Formula	Space group	Method	Result
AlIr₂Y₂	Immm, no. 71	DFT-r2SCAN	calculated energy gap including spin-orbit interaction 0.00 eV
stannite Cu2MnSnSe4	I-42m	DFT-r2SCAN	rms vibrational amplitude of copper in the c direction at 298 K 0.147 Å; r.m.s. amplitude of thermal vibration of Cu transverse to the c-axis at T = 298 K 0.138 Å; rms vibrational amplitude of manganese in the c direction at 298 K 0.126 Å; r.m.s. amplitude of thermal vibration of Mn transverse to the c-axis at T = 298 K 0.119 Å; rms vibrational amplitude of tin in the c direction at 298 K 0.101 Å; r.m.s. amplitude of thermal vibration of Sn transverse to the c-axis at T = 298 K 0.105 Å